DFT results

formula, space group, system, method, remark, highest optical phonon frequency at Γ [cm^-1]
ordered InAs0.25P0.75, "Pm-3m, cubic", +2% uniaxial deformation along [110], PET-OMat-S (machine-learned potential), without LO-TO splitting, 221